Simulation summary

KCaGd3Y2O5Cl6 in P31m; DFT (r2SCAN); unit cell volume: 423.4 Å³; number of formula units Z: 1; volume per atom: 23.52 Å³
Ti2W3 in R-3m; DFT (r2SCAN); unit cell volume (hexagonal axes): 239.2 Å³; number of atoms in the cell: 15
Ga3N2As in Imm2; WC; unit cell volume (12 atoms): 178.2 Å³; volume per atom: 14.85 Å³
TlAsS2 in R-3; r2SCAN+rVV10; unit cell volume (hexagonal axes, Z = 18): 1941 Å³
FePd2Ni5 in C2/m; DFT-PBEsol; unit cell volume: 188.7 Å³; number of formula units Z: 2
CuGaHfS4 in P4122; DFT (r2SCAN); unit cell volume (28 atoms): 537.3 Å³
Cs3Tl2InO6 in C2/m; DFT (r2SCAN); unit cell volume: 428.6 Å³; number of formula units Z: 2; volume per atom: 17.86 Å³
BaSc2ZrS4 in C2/m; DFT-PBE; unit cell volume (16 atoms): 359.1 Å³
GaBiTe2 in R-3m; PET-MAD-S 1.6 (machine-learned potential); unit cell volume (hexagonal axes): 371.2 Å³; number of formula units Z: 3
Pd5Ni in P-62m; HSEsol; unit cell volume (6 atoms): 84.73 Å³
CuAl5 in Cmcm; optB86b-vdW; unit cell volume: 371.0 Å³; number of atoms in the cell: 24
Y4Cu2LiAgC2 in I4/mmm; PET-OMAD-S (machine-learned potential); unit cell volume (20 atoms): 368.4 Å³